{"formula": "Mg2Co2H", "sg": "P4/mmm", "xc": "r2SCAN", "ΔEf [eV atom⁻¹]": 0.08}
{"formula": "magnesium gallium aluminum sulfide (MgGaAlS4)", "sg": "#74", "xc": "r2SCAN", "ΔEf [eV atom⁻¹]": -1.20}
{"formula": "cesium hafnium iodide (CsHfI3)", "sg": "#194", "xc": "HSE06", "remark": "doubtful: it includes the strain energy of another functional's geometry", "ΔEf [eV atom⁻¹]": -1.09}
{"formula": "Ba-Ag-Ga compound Ba2Ag3Ga", "sg": "#25", "xc": "BEEF-vdW", "ΔEf [eV atom⁻¹]": -0.35}
{"formula": "Mg-Rh-Pt-Al compound MgRhPtAl", "sg": "#216", "xc": "r2SCAN", "ΔEf [eV atom⁻¹]": -0.97}
{"formula": "Pt-Al-Sn compound Pt2AlSn4", "sg": "#166", "xc": "r2SCAN", "ΔEf [eV atom⁻¹]": -0.42}
{"formula": "Nd2GeCl2", "sg": "P-3m1", "xc": "r2SCAN+rVV10", "ΔEf [eV atom⁻¹]": -1.95}
{"formula": "Ni5Si", "sg": "Cmmm", "xc": "rev-vdW-DF2", "ΔEf [eV atom⁻¹]": -0.29}
{"formula": "1,4-dichlorobenzene (C6H4Cl2)", "sg": "#14", "xc": "r2SCAN+rVV10", "ΔEf [eV atom⁻¹]": -0.08}
{"formula": "In-Sc-Ti-Ag compound InScTi2Ag2", "sg": "#107", "xc": "HSE06", "ΔEf [eV atom⁻¹]": -0.12}
{"formula": "C14H14CuN4O6", "sg": "#2", "xc": "r2SCAN+rVV10", "ΔEf [eV atom⁻¹]": -0.28}
{"formula": "V6RhPd", "sg": "Pm-3", "xc": "PBEsol", "ΔEf [eV atom⁻¹]": -0.25}
{"formula": "Al3.75Fe0.25C3", "sg": "#166", "case": "configurationally random alloy", "xc": "r2SCAN", "ΔEf [eV atom⁻¹]": -0.14}
{"formula": "SnGeSeTe", "sg": "#26", "xc": "optB86b-vdW", "ΔEf [eV atom⁻¹]": -0.23}
{"formula": "SnPb2Zr4Hf2C4", "sg": "#187", "xc": "r2SCAN", "ΔEf [eV atom⁻¹]": -0.83}
{"formula": "strontium niobium oxynitride", "sg": "#99", "xc": "r2SCAN", "ΔEf [eV atom⁻¹]": -2.53}
{"formula": "D03 WTa3", "xc": "r2SCAN", "ΔEf [eV atom⁻¹]": -0.04}
{"formula": "copper manganese hafnium sulfide (Cu2MnHfS4)", "sg": "#11", "xc": "r2SCAN+rVV10", "ΔEf [eV atom⁻¹]": -1.00}
{"formula": "gold plutonium chloride (Au2PuCl6)", "sg": "#15", "xc": "r2SCAN+rVV10", "ΔEf [eV atom⁻¹]": -1.26}
{"formula": "yttrium molybdenum nitride (Y3Mo2N6)", "sg": "#139", "xc": "r2SCAN", "ΔEf [eV atom⁻¹]": -1.21}
{"formula": "InLiLaNaCl6", "sg": "#146", "xc": "vdW-DF-cx", "ΔEf [eV atom⁻¹]": -2.04}
{"formula": "magnesium cobalt lead germanide (Mg16Co15PbGe16)", "sg": "#121", "xc": "r2SCAN", "ΔEf [eV atom⁻¹]": -0.15}
{"formula": "Cr6FePt5", "sg": "Immm", "xc": "PBEsol", "remark": "doubtful", "ΔEf [eV atom⁻¹]": -0.14}
{"formula": "CsPS3", "sg": "#71", "xc": "MACE-MPA-0+D3(BJ) (machine-learned potential)", "ΔEf [eV atom⁻¹]": -0.82}